Formula & Symmetry & Case & Method & Result \\
\hline
Sr2YNbO6 (strontium yttrium niobium oxide) & Pn-3, no. 201 & - & r2SCAN meta-GGA & formation energy relative to the convex hull 24 meV/atom; cohesive energy (E_coh) 6.48 eV atom⁻¹; crystallographic density D_x 5.28 g cm⁻³ \\
Rb2CuAuF6 (rubidium copper gold fluoride) & I4/mmm, no. 139 & - & r2SCAN shifted to the HSE06 gap & calculated absorption onset energy minus bandgap 0.07 eV; direct absorption onset at α = 10 μm⁻¹ 2.80 eV; α_direct at λ = 589 nm 0.00 per μm; maximum theoretical PV efficiency for a 0.5-micrometer-thick absorber (direct absorption only) 10.7 % \\
ScTlS2 (scandium thallium sulfide) & R-3m, no. 166 & - & HSE06 hybrid DFT & electron band mass 0.67 m_e \\
La-Ru-Al compound La8RuAl2 & C2/m, no. 12 & - & r2SCAN meta-GGA & EFG V_zz (Ru) 10.6 ×10²¹ V/m²; quadrupole asymmetry parameter for ruthenium 0.16; magnitude of the Ru quadrupole coupling constant 118 MHz; Ru NQR frequency ν_NQR (highest line) 35.3 MHz; EFG V_zz (Al) -1.20 ×10²¹ V/m²; quadrupole asymmetry parameter for aluminum 0.74 \\
Cr5O12 (chromium oxide) & Pbcn, no. 60 & - & HSE06 hybrid DFT & calculated band gap E_g 3.1 eV \\
Sc3InN4 (scandium indium nitride) & Pmmm, no. 47 & +2.4% biaxial strain in the (010) plane, other dimensions held & HSE06 hybrid DFT & calculated minimum direct band gap 1.797 eV \\
RbOs2O6 beta-pyrochlore & - & - & r2SCAN meta-GGA & per-atom electron population of the occupied Rb(4p) states 6.0; E_F-referenced center of mass of the occupied Rb 4p partial DOS -10.60 eV; per-atom electron population of the occupied Os(5d) states 5.2; E_F-referenced center of mass of the occupied Os 5d partial DOS -5.00 eV; per-atom electron population of the occupied O(2p) states 4.8; E_F-referenced center of mass of the occupied O 2p partial DOS -4.51 eV \\
V-Rh compound V2Rh3 & Immm, no. 71 & at 12 GPa & DFT (PBEsol) & atomic volume 13 A^3/atom \\